Simulation summary

## In26AsN27 (F-43m, No. 216)
r2SCANh results
cell volume: 3322 Å³
number of atoms in the cell: 216

## TiSiC2 (P3m1)
DFT-PBE results
unit cell volume (8 atoms): 94.99 Å³